{"formula": "Be₃SbN₃", "sg": "P-3, No. 147", "xc": "r2SCAN+rVV10", "unit cell volume [Å³]": 160.2, "number of formula units Z": 2}
{"formula": "PtLuF₇", "sg": "P2₁/c, No. 14", "xc": "r²SCAN", "unit cell volume (36 atoms) [Å³]": 485.6, "volume per atom [Å³]": 13.49}
{"formula": "K₄UO₁₁C₃", "sg": "C2/c, No. 15", "xc": "r²SCAN", "unit cell volume [Å³]": 1148, "number of formula units Z": 4, "volume per atom [Å³]": 15.10}
{"formula": "Ag₃Rb₂KO₆", "sg": "P2/m, No. 10", "xc": "r2SCAN-L", "unit cell volume (12 atoms) [Å³]": 202.7}
{"formula": "B2 ZnY", "sg": "Pm-3m, No. 221", "xc": "r²SCAN", "unit cell volume [Å³]": 45.27, "number of formula units Z": 1}
{"formula": "Cd2HfZrO6", "sg": "Fm-3m", "xc": "SevenNet-0 (machine-learned potential)", "unit cell volume (40 atoms) [Å³]": 561.7, "volume per atom [Å³]": 14.04}
{"formula": "FeCuSr₂F₉", "sg": "P2₁, No. 4", "xc": "PBE+U", "unit cell volume [Å³]": 372.1, "number of formula units Z": 2, "volume per atom [Å³]": 14.31}
{"formula": "HfW2TiSi8", "sg": "Amm2", "xc": "PBEsol", "unit cell volume (24 atoms) [Å³]": 346.2}
{"formula": "Co₃CuO₆", "sg": "C2/m, No. 12", "xc": "r²SCAN", "unit cell volume (Z = 2) [Å³]": 199.4}
{"formula": "InGa3N4", "sg": "Amm2", "xc": "PET-OMAD-S+D3(BJ) (machine-learned potential)", "unit cell volume [Å³]": 194.7, "number of formula units Z": 2}
{"formula": "Ge3Sn3C2", "sg": "R3m", "xc": "LDA", "unit cell volume (hexagonal axes, 24 atoms) [Å³]": 457.2}
{"formula": "IrCo₅Nb₂", "sg": "Amm2, No. 38", "xc": "r²SCAN", "unit cell volume (Z = 2) [Å³]": 202.4}
{"formula": "Zr₃HfC₄", "sg": "P-43m, No. 215", "xc": "PET-OMAD-S (machine-learned potential)", "unit cell volume [Å³]": 127.6, "number of formula units Z": 1}
{"formula": "In2Ga3P2As3", "sg": "Cm", "xc": "PET-OMat-S (machine-learned potential)", "unit cell volume [Å³]": 494.7, "number of atoms in the cell": 20}
{"formula": "KNaSb2S4", "sg": "P21", "xc": "r2SCAN+rVV10", "unit cell volume [Å³]": 414.1, "number of formula units Z": 2}
{"formula": "VHfN₂", "sg": "I4₁/amd, No. 141", "xc": "r²SCAN", "remark": "not the ground state", "unit cell volume [Å³]": 170.7, "number of atoms in the cell": 16}
{"formula": "In₂NAs", "sg": "P-4m2, No. 115", "xc": "PBE+D3", "unit cell volume [Å³]": 86.43, "number of atoms in the cell": 4}
{"formula": "Rh₂LaSi₂O", "sg": "I4/mmm, No. 139", "xc": "PBEsol", "unit cell volume (Z = 2) [Å³]": 188.7, "volume per atom [Å³]": 15.72}
{"formula": "B2Te5", "sg": "I4/m", "xc": "PET-OMat-S (machine-learned potential)", "unit cell volume (Z = 2) [Å³]": 402.1, "volume per atom [Å³]": 28.72}
{"formula": "Pd₂₀Gd₃As₆", "sg": "Fm-3m, No. 225", "xc": "PBE+U", "unit cell volume (116 atoms) [Å³]": 1993}
{"formula": "PdK₄Se₅", "sg": "Pmma, No. 51", "xc": "r2SCAN+rVV10", "unit cell volume (20 atoms) [Å³]": 550.4}
{"formula": "PtCo₂V₃", "sg": "P4/mmm, No. 123", "xc": "HSE06", "unit cell volume [Å³]": 72.84, "number of atoms in the cell": 6}
{"formula": "Ir₄Cr₃V", "sg": "I4/mmm, No. 139", "xc": "r²SCAN", "unit cell volume [Å³]": 219.0, "number of atoms in the cell": 16, "volume per atom [Å³]": 13.69}
{"formula": "Ta2PtAl3", "sg": "P63/mmc", "xc": "PBEsol", "unit cell volume (12 atoms) [Å³]": 183.0}
{"formula": "Sr2DyMoO6", "sg": "P21/c", "xc": "r2SCAN+U", "unit cell volume (Z = 2) [Å³]": 278.4}
{"formula": "Al₆Co₅", "sg": "Immm, No. 71", "xc": "HSE12s", "unit cell volume (Z = 2) [Å³]": 260.4, "volume per atom [Å³]": 11.84}
{"formula": "CuPSe", "sg": "Pnma", "xc": "r2SCAN+rVV10", "unit cell volume [Å³]": 229.1, "number of formula units Z": 4}
{"formula": "CuBaP", "sg": "I4₁md, No. 109", "xc": "PET-OMat-S (machine-learned potential)", "unit cell volume [Å³]": 283.2, "number of atoms in the cell": 12, "volume per atom [Å³]": 23.60}
{"formula": "LaSiTe₃", "sg": "P-31m, No. 162", "xc": "rev-vdW-DF2", "unit cell volume (10 atoms) [Å³]": 359.9}
{"formula": "VAg₂KS₄", "sg": "I-42m, No. 121", "xc": "r²SCAN", "unit cell volume (Z = 2) [Å³]": 375.2}
{"formula": "Zr₂SeS₃", "sg": "C2/m, No. 12", "xc": "r2SCAN+rVV10", "unit cell volume [Å³]": 581.0, "number of formula units Z": 4}
{"formula": "Pb₇O₇BBr₃", "sg": "C2/c, No. 15", "xc": "r2SCAN0", "unit cell volume [Å³]": 3105, "number of formula units Z": 8}